Calculated properties

SrZn2F6 [C2/m] (+2.4% biaxial strain in the (001) plane, other dimensions held) was studied in r2SCAN, where its lowest zone-centre optic mode frequency (negative when imaginary) equals 77.05 1/cm, its ⟨ε_∞⟩ equals 2.121 and its isotropically averaged refractive index n(λ → ∞) equals 1.456.
AuZn [Pnma] was studied in PBEsol, where its lowest zone-centre optic mode frequency (negative when imaginary) equals 36.69 1/cm.
ScAg2In4 [#123] was studied in PBEsol, where its lowest zone-centre optic mode frequency (negative when imaginary) equals 53.96 1/cm, its phonon-limited in-plane resistivity ρ_ab at 300 K equals 15.43 μΩ-cm, its c-axis electron-phonon resistivity at 300 K equals 18.46 μΩ-cm, its electron-phonon interaction constant lambda equals 0.347 and its electron MFP at 300 K equals 10.57 nm.
Ba2Ca2P2O [#139] was studied in r2SCAN, where its lowest zone-centre optic mode frequency (negative when imaginary) equals 72.45 1/cm, its average lattice thermal conductivity at 300 K equals 4.280 W m⁻¹ K⁻¹, its lattice contribution to the thermal conductivity normal to the c axis at 300 K equals 5.092 W m⁻¹ K⁻¹, its c-axis lattice thermal conductivity at 300 K equals 2.655 W m⁻¹ K⁻¹ and its orientation-averaged phonon thermal conductivity at 300 K for isotopically pure material equals 4.311 W m⁻¹ K⁻¹.
hexagonal Gd2O3 [P-3m1] (-3.6% biaxial strain in the (10-10) plane) was studied in HISS, where its lowest zone-centre optic mode frequency (negative when imaginary) equals 114.0 1/cm.
Within Stillinger-Weber (force field), zincblende mercury selenide [#216] (ε = -1.5% along [111], all other strain components zero) is found to have a lowest zone-centre optic mode frequency (negative when imaginary) of 218.6 1/cm.
Within HSE06, KRbBi2S4 [C2] is found to have a lowest zone-centre optic mode frequency (negative when imaginary) of 47.88 1/cm.
Ta4Au [I4/m] (+2% biaxial strain in the (110) plane, other dimensions held) was studied in r2SCAN, where its lowest zone-centre optic mode frequency (negative when imaginary) equals 88.64 1/cm.
Within PET-OMat-S+D3(BJ) (machine-learned potential), zinc silicate-III [#62] is found to have a lowest zone-centre optic mode frequency (negative when imaginary) of 67.11 1/cm.
Within r2SCAN, In4AlP4As [#44] ((010)-plane biaxial strain: +3%, cell clamped out of plane) is found to have a lowest zone-centre optic mode frequency (negative when imaginary) of 52.96 1/cm.
Li2SiS3 [Cmc21] (at 2 GPa) was studied in r2SCAN+D3(BJ), where its lowest zone-centre optic mode frequency (negative when imaginary) equals 90.26 1/cm, its ⟨ε_∞⟩ equals 4.207 and its isotropically averaged refractive index n(λ → ∞) equals 2.051.
In3GaAs2Bi2 [#25] was studied in r2SCAN (remark: metallic, and in good metals electrons carry most of the heat; the lattice part leaves out scattering by electrons, so may be too high), where its lowest zone-centre optic mode frequency (negative when imaginary) equals 30.28 1/cm, its average lattice thermal conductivity at 300 K equals 5.086 W m⁻¹ K⁻¹ and its orientation-averaged phonon thermal conductivity at 300 K for isotopically pure material equals 5.091 W m⁻¹ K⁻¹.
Al2Tl2SSe3 [#156] ((0001)-plane biaxial strain: -3%) was studied in optPBE-vdW, where its lowest zone-centre optic mode frequency (negative when imaginary) equals 29.33 1/cm.
Nb2Ni [#194] was studied in HSE12s, where its lowest zone-centre optic mode frequency (negative when imaginary) equals 85.44 1/cm.
Within SevenNet-l3i5 (machine-learned potential), LiZn2GaO4 [#121] is found to have a lowest zone-centre optic mode frequency (negative when imaginary) of 145.3 1/cm.
Within r2SCAN, rutile (titanium dioxide) (shear strain of +3.6% between the [110] and [001] directions) (remark: doubtful: two programs disagree under PBEsol) is found to have a lowest zone-centre optic mode frequency (negative when imaginary) of -58.69 1/cm.
LiY2OsO6 [#14] was studied in SevenNet-0 (machine-learned potential), where its lowest zone-centre optic mode frequency (negative when imaginary) equals 55.82 1/cm.
ordered InP0.25Sb0.75 [#160] was studied in PET-OMAD-S (machine-learned potential), where its lowest zone-centre optic mode frequency (negative when imaginary) equals 29.85 1/cm.
Within r2SCAN, CoCu4In [F-43m] (remark: not the ground state; doubtful) is found to have a lowest zone-centre optic mode frequency (negative when imaginary) of 42.78 1/cm.
Within PBEsol, CdLaAu2Zn2 [#164] (remark: doubtful: it relaxed to a cell whose proportions differ from the given one's by over 8%) is found to have a lowest zone-centre optic mode frequency (negative when imaginary) of 58.66 1/cm.
Within HSE06, L10 NiPt [#123] is found to have a lowest zone-centre optic mode frequency (negative when imaginary) of 165.4 1/cm.
Ti3Ir2In3 [P-62m] was studied in PBEsol, where its lowest zone-centre optic mode frequency (negative when imaginary) equals 77.12 1/cm.
Within EAM (force field), PdAl2 [#225] (shear strain of +2.25% between the [110] and [001] directions) is found to have a lowest zone-centre optic mode frequency (negative when imaginary) of 204.3 1/cm.
TaPd2 [#71] (uniaxial [001] strain of -1.5%) was studied in PET-OMat-S (machine-learned potential), where its lowest zone-centre optic mode frequency (negative when imaginary) equals 111.5 1/cm.
BaSr4Ca [#123] was studied in HSE06, where its lowest zone-centre optic mode frequency (negative when imaginary) equals 45.42 1/cm.
Within PBEsol, PdAuNiSn2 [#156] ((10-10)-plane biaxial strain: -0.5%) is found to have a lowest zone-centre optic mode frequency (negative when imaginary) of 59.82 1/cm.
Within r2SCAN, RbCrS2 [#160] ((10-10)-plane biaxial strain: -1%) is found to have a lowest zone-centre optic mode frequency (negative when imaginary) of 89.52 1/cm.
Within PET-OMAD-S (machine-learned potential), LaPdZnPb2 [#119] is found to have a lowest zone-centre optic mode frequency (negative when imaginary) of -58.26 1/cm.
Within PBEsol, CsLi2F3 [#71] (keeping the RbLi2F3 lattice) is found to have a lowest zone-centre optic mode frequency (negative when imaginary) of 120.9 1/cm, a ⟨ε_∞⟩ of 2.526 and an isotropically averaged refractive index n(λ → ∞) of 1.589.
Within rVV10, Bi2OS2 [#12] is found to have a lowest zone-centre optic mode frequency (negative when imaginary) of 36.76 1/cm.
Within PBEsol, TiRhCu [C2/c] (+3% biaxial strain in the (010) plane) is found to have a lowest zone-centre optic mode frequency (negative when imaginary) of 46.23 1/cm.
KAlS2 [#119] was studied in r2SCAN, where its lowest zone-centre optic mode frequency (negative when imaginary) equals 111.8 1/cm, its average lattice thermal conductivity at 300 K equals 6.699 W m⁻¹ K⁻¹, its lattice contribution to the thermal conductivity normal to the c axis at 300 K equals 8.642 W m⁻¹ K⁻¹, its c-axis lattice thermal conductivity at 300 K equals 2.812 W m⁻¹ K⁻¹ and its orientation-averaged phonon thermal conductivity at 300 K for isotopically pure material equals 6.809 W m⁻¹ K⁻¹.